DFT results

optPBE-vdW gives HfCuCd [P4/nmm, tetragonal] a unit cell volume (Z = 2) of 115.2 Å³.
DFT-r2SCAN gives Fe<sub>7</sub>Pt [I4/mmm, tetragonal] a unit cell volume of 197.1 Å³ and a number of formula units Z of 2.
PET-OMat-S (machine-learned potential) predicts that MgZnSi<sub>2</sub>As<sub>4</sub> [I-4, tetragonal] has a unit cell volume of 371.1 Å³, a number of atoms in the cell of 16 and a volume per atom of 23.19 Å³.
DFT-r2SCAN predicts that NaLiCa<sub>2</sub>F<sub>6</sub> [R3, rhombohedral] has a unit cell volume (hexagonal axes) of 398.7 Å³ and a number of formula units Z of 3.
PET-MAD-S 1.6+D3(BJ) (machine-learned potential) gives W<sub>3</sub>MoS<sub>8</sub> [Imm2, orthorhombic] a unit cell volume of 430.0 Å³, a number of formula units Z of 2 and a volume per atom of 17.92 Å³.
LAK gives SnHfO<sub>3</sub> [R3m, rhombohedral] a unit cell volume (hexagonal axes, 15 atoms) of 219.0 Å³ and a volume per atom of 14.60 Å³.
Buckingham (force field) gives bronze-phase TiO<sub>2</sub> a unit cell volume of 286.5 Å³, a number of atoms in the cell of 24 and a volume per atom of 11.94 Å³.
SevenNet-0 (machine-learned potential) gives rock-salt CaO [Fm-3m, cubic] a unit cell volume of 113.3 Å³ and a number of formula units Z of 4.
rigid-ion Morse (force field) gives BaSrAl4O8 [P1] a unit cell volume of 194.5 Å³ and a number of atoms in the cell of 14.
DFT-r2SCAN gives AgPdSe<sub>2</sub> [R3m, rhombohedral] a unit cell volume (hexagonal axes, Z = 3) of 239.0 Å³.
MACE-MPA-0 (machine-learned potential) gives rock-salt CoN a unit cell volume of 65.80 Å³, a number of atoms in the cell of 8 and a volume per atom of 8.224 Å³.
MACE-MPA-0 (machine-learned potential) gives L12 Ni<sub>3</sub>Co a unit cell volume (Z = 1) of 43.82 Å³.